DFT results

r²SCAN gives the (001) facet of HfGeTe (space group P4/nmm, #129) (remark: on (001), nearest to Hf and Te) a DFT-r2SCAN reaction barrier for H2 dissociation starting from the free molecule and clean surface of 1.94 eV and an ETS(H2 dissociation, r²SCAN) of 1.94 eV.

r²SCAN predicts that Pb(OH)2 (lead hydroxide) (space group C2/c, #15) has an ε∞ (r2SCAN) of 4.05.

VASP (PBE) predicts that the carbon impurity in a 400-nanometer Ga19In17N36 film doped to a level of 1 × 10¹⁷ per cubic centimeter has a trap energy ET − EV of 0.4208 eV and a power conversion efficiency (PCE) of 17.4 %.

r²SCAN predicts that YNi4Sn2 (space group P42/mnm, #136) has a crystal density of 8.24 g/cm3, a decomposition energy ΔEd (compound minus competing phases) of 122 meV atom⁻¹, a cohesive energy of 4.44 eV/atom and an electronic DOS g(EF) of 0.89 per eV per atom.